formula, symmetry, system, method, remark, result
triclinic Ta2Nb4W, "P-1, #2", -, r²SCAN, "metallic, and in good metals electrons carry most of the heat", ratio of bulk to shear moduli (K/G) 4.30; longitudinal acoustic velocity 4.60 km s⁻¹; shear-wave speed cs 1.94 km s⁻¹; average elastic wave velocity vm 2.19 km s⁻¹; ΘD 250 K; minimum lattice thermal conductivity 0.69 W/mK
orthorhombic InAlPAs, "Pmm2, #25", +3% biaxial strain in the (001) plane, GGA-PBEsol, -, lowest optical phonon frequency at Γ (imaginary shown as negative) 81.63 cm^-1; Tr(κL)/3 at 300 K 24.28 W/mK; average κL at 300 K (isotopically pure) 24.34 W/mK